compound  symmetry  method  calculated VBM–CBM gap [eV]
AlGa3S2Te4  P1, #1  DD-RSH-CAM  2.76
MgSn2O3  Pmm2  rev-vdW-DF2  0.80